Simulation summary

| crystal | symmetry | method | result |
|---|---|---|---|
| VAl31Bi16Sb16 | C2 | r2SCAN+rVV10 | unit cell volume (Z = 2) 3903 Å³ |
| GaLaSe3 | R3c, rhombohedral | SevenNet-0 (machine-learned potential) | volume of the conventional unit cell (hexagonal axes, 30 atoms) 943.3 Å³ |
| CaO2Y | P4/mmm, tetragonal | r²SCAN | unit cell volume 165.0 Å³; number of formula units Z 3 |
| MgCu2-type Al2Ca | - | rVV10 | volume of the unit cell (24 atoms) 507.1 Å³ |